According to LDA, BaPdIn [P-6m2, #187] has a unit cell volume of 83.84 Å³ and a number of atoms in the cell of 3.
According to r2SCAN+U+rVV10, Mg<sub>4</sub>NiO<sub>4</sub>(OH)<sub>2</sub> [P-3m1, #164] has a unit cell volume of 113.1 Å³, a number of formula units Z of 1 and a volume per atom of 8.700 Å³.
According to PET-OMat-S (machine-learned potential), GeSc<sub>2</sub>Se<sub>2</sub>Te<sub>2</sub> [I-4m2, #119] has a unit cell volume of 376.6 Å³ and a number of atoms in the cell of 14.
At the r²SCAN level, Sc2Co3Ga4 [Fmmm] shows a unit cell volume (36 atoms) of 537.5 Å³.
At the LDA level, Ca2Ag5Al2 [P4/mmm] shows a unit cell volume of 173.1 Å³ and a number of formula units Z of 1.
According to r²SCAN, Fe3Co4Ga [R-3m] has a unit cell volume (hexagonal axes) of 274.3 Å³ and a number of atoms in the cell of 24.
At the GGA-PBEsol level, Ca<sub>3</sub>Cd<sub>4</sub> [Immm, #71] shows a unit cell volume (14 atoms) of 376.6 Å³.
According to GGA-PBEsol, ZrNbC<sub>2</sub> [P4/mmm, #123] has a unit cell volume of 47.19 Å³ and a number of formula units Z of 1.
At the LDA level, scandium phosphate [I-4, #82] shows a unit cell volume (12 atoms) of 254.2 Å³.
According to SevenNet-l3i5 (machine-learned potential), Ba<sub>2</sub>ZrS<sub>2</sub>Te<sub>2</sub> [I4/mmm, #139] has a unit cell volume of 446.1 Å³ and a number of atoms in the cell of 14.
According to r²SCAN, Mg<sub>3</sub>CdZr<sub>4</sub>Zn<sub>4</sub> [I4mm, #107] has a unit cell volume of 465.1 Å³, a number of formula units Z of 2 and a volume per atom of 19.38 Å³.
According to SevenNet-l3i5 (machine-learned potential), NiRuCu<sub>3</sub> [Imm2, #44] has a unit cell volume (Z = 2) of 121.5 Å³.
According to r²SCAN, Hf2IrN2 [I4/mmm] has a unit cell volume (Z = 2) of 123.3 Å³.
At the r²SCAN level, zirconium pyroarsenate [C2/c, #15] shows a unit cell volume of 670.4 Å³, a number of atoms in the cell of 40 and a volume per atom of 16.76 Å³.
According to rVV10, In<sub>2</sub>SiGeS<sub>6</sub> [Cm, #8] has a unit cell volume (20 atoms) of 461.4 Å³.
At the r²SCAN level, YNi<sub>2</sub>Ge<sub>2</sub> [P4/nmm, #129] shows a unit cell volume of 157.5 Å³, a number of atoms in the cell of 10 and a volume per atom of 15.75 Å³.
According to HSE, Ca<sub>2</sub>ZnAuN [P4/mmm, #123] has a unit cell volume (5 atoms) of 96.34 Å³.
At the MACE-MPA-0 (machine-learned potential) level, GaAlNAs [R3m, #160] shows a unit cell volume (hexagonal axes) of 201.3 Å³ and a number of atoms in the cell of 12.
According to HSE, CdBe<sub>2</sub>STe<sub>2</sub> [C222, #21] has a unit cell volume (12 atoms) of 253.4 Å³.
According to GGA-PBE, SiGe [P3m1, #156] has a unit cell volume of 131.7 Å³, a number of formula units Z of 3 and a volume per atom of 21.96 Å³.
According to GGA-PBEsol, Ni<sub>3</sub>Sb [P6<sub>3</sub>/mmc, #194] has a unit cell volume (8 atoms) of 99.46 Å³.
At the r2SCAN+rVV10 level, α-strontium cyanamide shows a unit cell volume (16 atoms) of 262.7 Å³ and a volume per atom of 16.42 Å³.
According to PET-OMat-S (machine-learned potential), spinel cadmium chromium sulfide has a unit cell volume (Z = 8) of 1098 Å³.
At the GGA-PBEsol level, calcite-type vanadium borate shows a unit cell volume (hexagonal axes, Z = 6) of 265.4 Å³ and a volume per atom of 8.847 Å³.